Calculated properties

Calculations on Al2 Ga1 In9 N12 (space group P31m, trigonal) with PET-OMat-S (machine-learned potential) yield a unit cell volume of 355.0 Å³ and a number of atoms in the cell of 24.
With r2SCAN+D3(BJ), we obtain for Au1 C4 Cs2 Cu1 (space group P4/mmm, tetragonal) a cell volume of 227.2 Å³ and a number of atoms in the cell of 8.